{"compound": "orpiment (diarsenic trisulfide)", "system": "positive charge carriers (holes)", "method": "r2SCAN + spin-orbit coupling", "Seebeck coefficient at 300 K (doping 1e+18 per cm³) [μV/K]": 570, "Seebeck coefficient at 300 K (doping 1e+19 per cm³) [μV/K]": 372, "Seebeck coefficient at 300 K (doping 1e+20 per cm³) [μV/K]": 183, "Seebeck coefficient at 300 K (doping 1e+21 per cm³) [μV/K]": 52}
{"compound": "RbAuS2O8", "space_group": "P-1, No. 2", "system": "conduction electrons", "method": "r2SCAN + spin-orbit coupling", "remark": "The electrons are so heavy that they may hop rather than move in bands, which the calculation assumes", "Seebeck coefficient at 300 K (doping 1e+18 per cm³) [μV/K]": -791, "Seebeck coefficient at 300 K (doping 1e+19 per cm³) [μV/K]": -592, "Seebeck coefficient at 300 K (doping 1e+20 per cm³) [μV/K]": -394, "Seebeck coefficient at 300 K (doping 1e+21 per cm³) [μV/K]": -193}
{"compound": "BaGeB2Se6", "space_group": "P1, No. 1", "system": "positive charge carriers (holes)", "method": "HSE06 + spin-orbit coupling", "Seebeck coefficient at 300 K (doping 1e+18 per cm³) [μV/K]": 525, "Seebeck coefficient at 300 K (doping 1e+19 per cm³) [μV/K]": 333, "Seebeck coefficient at 300 K (doping 1e+20 per cm³) [μV/K]": 176, "Seebeck coefficient at 300 K (doping 1e+21 per cm³) [μV/K]": 82}
{"compound": "bismuth indate", "space_group": "Pnma, No. 62", "system": "positive charge carriers (holes)", "method": "r2SCAN + spin-orbit coupling", "Seebeck coefficient at 300 K (doping 1e+18 per cm³) [μV/K]": 697, "Seebeck coefficient at 300 K (doping 1e+19 per cm³) [μV/K]": 498, "Seebeck coefficient at 300 K (doping 1e+20 per cm³) [μV/K]": 303, "Seebeck coefficient at 300 K (doping 1e+21 per cm³) [μV/K]": 127}
{"compound": "CaSbAsO6", "space_group": "P-31c, No. 163", "system": "conduction electrons", "method": "r2SCAN + spin-orbit coupling", "Seebeck coefficient at 300 K (doping 1e+18 per cm³) [μV/K]": -389, "Seebeck coefficient at 300 K (doping 1e+19 per cm³) [μV/K]": -200, "Seebeck coefficient at 300 K (doping 1e+20 per cm³) [μV/K]": -62}
{"compound": "GeSiS3", "space_group": "P2_1/c, No. 14", "system": "conduction electrons", "method": "HSE06 + spin-orbit coupling", "Seebeck coefficient at 300 K (doping 1e+18 per cm³) [μV/K]": -424, "Seebeck coefficient at 300 K (doping 1e+19 per cm³) [μV/K]": -232, "Seebeck coefficient at 300 K (doping 1e+20 per cm³) [μV/K]": -83}
{"compound": "zinc selenite", "space_group": "Pnma, No. 62", "system": "positive charge carriers (holes)", "method": "HSE06 + spin-orbit coupling", "Seebeck coefficient at 300 K (doping 1e+18 per cm³) [μV/K]": 650, "Seebeck coefficient at 300 K (doping 1e+19 per cm³) [μV/K]": 452, "Seebeck coefficient at 300 K (doping 1e+20 per cm³) [μV/K]": 259, "Seebeck coefficient at 300 K (doping 1e+21 per cm³) [μV/K]": 102}
{"compound": "Sb2S3", "space_group": "C2/m", "system": "holes", "method": "r2SCAN + spin-orbit coupling", "remark": "The undoped crystal's own electrons and holes change the coefficient by 10 μV/K or more up to 10¹⁸ per cm³ at 900 K, and the second set's often at heavier doping and lower temperature too. Those values hang on the gap, and on giving electrons and holes the same relaxation time. r2SCAN usually makes a gap too narrow. HSE06 gives these bands a gap of 1.69 eV", "Seebeck coefficient at 300 K (doping 1e+18 per cm³) [μV/K]": 669, "Seebeck coefficient at 300 K (doping 1e+19 per cm³) [μV/K]": 470, "Seebeck coefficient at 300 K (doping 1e+20 per cm³) [μV/K]": 271, "Seebeck coefficient at 300 K (doping 1e+21 per cm³) [μV/K]": 78}
{"compound": "IrScSr3O6", "space_group": "R-3c, No. 167", "system": "conduction electrons", "method": "r2SCAN + spin-orbit coupling", "Seebeck coefficient at 300 K (doping 1e+18 per cm³) [μV/K]": -621, "Seebeck coefficient at 300 K (doping 1e+19 per cm³) [μV/K]": -423, "Seebeck coefficient at 300 K (doping 1e+20 per cm³) [μV/K]": -229, "Seebeck coefficient at 300 K (doping 1e+21 per cm³) [μV/K]": -70}
{"compound": "barium borate", "space_group": "R3c, No. 161", "system": "conduction electrons", "method": "r2SCAN + spin-orbit coupling", "Seebeck coefficient at 300 K (doping 1e+18 per cm³) [μV/K]": -412, "Seebeck coefficient at 300 K (doping 1e+19 per cm³) [μV/K]": -220, "Seebeck coefficient at 300 K (doping 1e+20 per cm³) [μV/K]": -72}
{"compound": "Al2ZnSeS3", "space_group": "P1, No. 1", "system": "positive charge carriers (holes)", "method": "r2SCAN + spin-orbit coupling", "Seebeck coefficient at 300 K (doping 1e+18 per cm³) [μV/K]": 625, "Seebeck coefficient at 300 K (doping 1e+19 per cm³) [μV/K]": 428, "Seebeck coefficient at 300 K (doping 1e+20 per cm³) [μV/K]": 244, "Seebeck coefficient at 300 K (doping 1e+21 per cm³) [μV/K]": 110}
{"compound": "AuYO2", "space_group": "R-3m, No. 166", "system": "conduction electrons", "method": "r2SCAN + spin-orbit coupling", "Seebeck coefficient at 300 K (doping 1e+18 per cm³) [μV/K]": -503, "Seebeck coefficient at 300 K (doping 1e+19 per cm³) [μV/K]": -308, "Seebeck coefficient at 300 K (doping 1e+20 per cm³) [μV/K]": -131, "Seebeck coefficient at 300 K (doping 1e+21 per cm³) [μV/K]": -34}
{"compound": "Al2BaGeS6", "space_group": "P1, No. 1", "system": "positive charge carriers (holes)", "method": "HSE06 + spin-orbit coupling", "Seebeck coefficient at 300 K (doping 1e+18 per cm³) [μV/K]": 647, "Seebeck coefficient at 300 K (doping 1e+19 per cm³) [μV/K]": 450, "Seebeck coefficient at 300 K (doping 1e+20 per cm³) [μV/K]": 262, "Seebeck coefficient at 300 K (doping 1e+21 per cm³) [μV/K]": 113}
{"compound": "CrB-type NbB", "space_group": "Cmcm", "system": "electrons", "method": "HSE06 + spin-orbit coupling", "Seebeck coefficient at 300 K (doping 1e+18 per cm³) [μV/K]": -11, "Seebeck coefficient at 300 K (doping 1e+19 per cm³) [μV/K]": -11, "Seebeck coefficient at 300 K (doping 1e+20 per cm³) [μV/K]": -10, "Seebeck coefficient at 300 K (doping 1e+21 per cm³) [μV/K]": -9}
{"compound": "ScBiAg2S4", "space_group": "P2/m, No. 10", "system": "positive charge carriers (holes)", "method": "r2SCAN + spin-orbit coupling", "remark": "The undoped crystal's own electrons and holes change the coefficient by 10 μV/K or more up to 10¹⁸ per cm³ at 900 K, and the second set's often at heavier doping and lower temperature too. Those values hang on the gap, and on giving electrons and holes the same relaxation time. r2SCAN usually makes a gap too narrow. HSE06 gives these bands a gap of 1.15 eV", "Seebeck coefficient at 300 K (doping 1e+18 per cm³) [μV/K]": 370, "Seebeck coefficient at 300 K (doping 1e+19 per cm³) [μV/K]": 190, "Seebeck coefficient at 300 K (doping 1e+20 per cm³) [μV/K]": 112, "Seebeck coefficient at 300 K (doping 1e+21 per cm³) [μV/K]": 52}
{"compound": "Sc2S3", "space_group": "Fddd", "system": "electrons", "method": "r2SCAN + spin-orbit coupling", "Seebeck coefficient at 300 K (doping 1e+18 per cm³) [μV/K]": -522, "Seebeck coefficient at 300 K (doping 1e+19 per cm³) [μV/K]": -327, "Seebeck coefficient at 300 K (doping 1e+20 per cm³) [μV/K]": -151, "Seebeck coefficient at 300 K (doping 1e+21 per cm³) [μV/K]": -35}